{"compound": "AlGa3As3Sb", "space_group": "R3m", "method": "GAM", "volume [Å³ per atom]": 26.3}